First-principles data

- Ba3Al3As5 (R-3c), C replacing As, Wyckoff position 36f (0.06, 0.2, 0.31): r2SCAN+rVV10 with HSE06 band edges (remark: further charges may be stable) unpaired-spin count for q = 0 1, unpaired-spin count for q = -1 0.00
- Cs2Sr2BiAs (P4mm): r2SCAN shifted to the HSE06 gap+SOC theoretical optical absorption onset relative to Eg 0.45 eV, direct absorption onset at α = 10 μm⁻¹ 2.21 eV, direct absorption coefficient at 589 nm 8.1 per μm, ideal solar cell efficiency for a 0.5 μm thick absorber with direct absorption only 23.7 %
- Pb3Zr2TiO9 (Cm), Bi replacing Pb (7-fold site), site fraction 1/9: DFT-HSE06 theoretical largest eigenvalue gap in the neighborhood of the Fermi level 2.936 eV, theoretical HOMO-LUMO energy gap ΔEHL 0.573 eV, net spin magnetization integrated over the cell 1 μ_B, maximum atom-resolved spin moment 0.767 μ_B
- trigonal Sm2O2Se(01-11) on top of hexagonal Si3N4(10-10): r2SCAN+rVV10 with HSE06 band edges (remark: 4f levels left out) valence band lineup (Sm2O2Se measured from Si3N4) 0.821 eV, conduction band lineup (Sm2O2Se measured from Si3N4) -2.00 eV
- B2 RhAl (Pm-3m): optPBE-vdW density of electronic states g(E) within roughly 0.2 eV on either side of the Fermi level 0.341 states/eV per atom, Fermi velocity averaged over the Fermi surface 4.986 10⁵ m/s
- B2 CoSi: HSEsol magnetic moment per atom 0.48 μB per atom
- Ta5Ru6Ga (Immm): DFT-r2SCAN formation enthalpy -0.43 eV atom⁻¹
- Sr2BN2Cl (Pnma), conduction electrons: r2SCAN+SOC peak relaxation-time-normalized power factor at 300 K 2.7 ×10¹⁰ W/(m K² s), peak relaxation-time-normalized power factor at 600 K 7.5 ×10¹⁰ W/(m K² s), peak relaxation-time-normalized power factor at 900 K 14 ×10¹⁰ W/(m K² s)
- PaNp2S3 (C2/m): DFT-r2SCAN magnetic moment per atom 0.59 μB per atom
- SnV3Cl8 (R-3m): r2SCAN+U+rVV10 NN V–Cl separation 2.51 Å, NN Sn–Cl separation 2.78 Å
- MgCo2Mn4O12 (C2): r2SCAN+U+rVV10 (remark: elastically unstable) 11 component of the elastic stiffness tensor in Voigt notation 355 GPa, 12 component of the elastic stiffness tensor in Voigt notation 75.8 GPa, 13 component of the elastic stiffness tensor in Voigt notation 29.7 GPa, 22 component of the elastic stiffness tensor in Voigt notation 349 GPa, 23 component of the elastic stiffness tensor in Voigt notation 18.9 GPa, 33 component of the elastic stiffness tensor in Voigt notation 79.9 GPa
- Cs3Pa2UAs6 (C2/m): r2SCAN+rVV10 magnetic moment per atom 0.00 μB per atom
- YRh2Al10 (Cmcm): DFT-r2SCAN electric field gradient Vzz at Y 2.03 ×10²¹ V/m², electric field gradient asymmetry η at the yttrium nucleus 0.36, electric field gradient Vzz at Rh 1.24 ×10²¹ V/m², electric field gradient asymmetry η at the rhodium nucleus 0.91
- Nb4WMo3 (P4/mmm): DFT-r2SCAN energy width ΔE of the hyperbolic window 0.00 eV, mean imaginary dielectric constant ε₂ due to interband transitions at wavelengths of 800 to 2500 nm 31
- BaMgS2 (Pnma): r2SCAN+rVV10 m*_DOS (electrons) 0.53 mₑ, electron effective density of states (Nc) at 300 K 9.8e+18 cm⁻³, energy of the next conduction band above the lowest one 0.58 eV, hole effective mass 1.1 mₑ, density-of-states mass md* for holes 2.5 mₑ, effective DOS Nv (T = 300 K) 9.8e+19 cm⁻³
- Cu2ZnIn2S5 (Cm): DFT-HSE06 ω_max(Γ) in HSE06 without LO-TO splitting 354 cm-1, maximum IR mode intensity calculated with HSE06 419 km/mol per formula unit, volume-normalized sum of all IR mode intensities calculated with HSE06 11.65 km/mol per Å³, HSE06-calculated ratio of the strongest infrared line's strength to the summed strength of all lines 17 %, HSE06 frequency of the most intense IR mode 229 cm-1